Calculated properties

UTeF (#187)
functional: DFT-r2SCAN
unit cell volume: 70.23 Å³
number of formula units Z: 1
volume per atom: 23.41 Å³

Mg8SeTe7 (#42)
functional: DFT-HSE06
unit cell volume (64 atoms): 2089 Å³
volume per atom: 32.63 Å³

Sc3Au2Ga4 (#12)
functional: r²SCAN+SOC
unit cell volume: 326.2 Å³
number of formula units Z: 2

SnF4 (#141)
functional: r²SCAN+rVV10
unit cell volume (20 atoms): 231.2 Å³

MgZnSe2 (R3m)
functional: DFT (LDA)
unit cell volume (hexagonal axes): 288.2 Å³
number of formula units Z: 3

TiCuNiAl (P4mm)
functional: WC
unit cell volume: 51.60 Å³
number of atoms in the cell: 4

TiIrAl2 (Cmmm)
functional: DFT-PBEsol
remark: doubtful: it relaxed to a cell whose proportions differ from the given one's by over 8%
unit cell volume: 117.6 Å³
number of formula units Z: 2

ScCoPtAg (#47)
functional: DFT-r2SCAN
unit cell volume: 62.37 Å³
number of atoms in the cell: 4
volume per atom: 15.59 Å³